Simulation summary

At the GFN1-xTB (tight binding) level, NbSi3C2Ge2 (Cm) shows a cell volume (16 atoms) of 245.7 Å³ and a volume per atom of 15.35 Å³. At the r2SCAN level, MnV5Cr2 (I4/mmm) (remark: doubtful: a missing or small moment may come from starting with too little spin, or none) shows a cell volume (Z = 2) of 195.8 Å³. At the r2SCAN+rVV10 level, Bi3GaSe6 (P-3m1) shows a cell volume of 574.2 Å³ and a number of formula units Z of 2. At the HSE06+D3 level, C18H8O4 (P21/c) shows a cell volume of 1233 Å³ and a number of formula units Z of 4. According to PBE+D3(BJ), CaF2 (Fm-3m) has a cell volume (12 atoms) of 163.8 Å³. At the r2SCAN level, SrPb2Se3 (Immm) shows a cell volume of 360.7 Å³ and a number of formula units Z of 2. At the r2SCAN+rVV10 level, α-AuSe (C2/m) shows a cell volume (Z = 8) of 375.8 Å³ and a volume per atom of 23.49 Å³. According to PBE, BaPbZr2O6 (P4/mmm) has a cell volume (10 atoms) of 149.0 Å³ and a volume per atom of 14.90 Å³.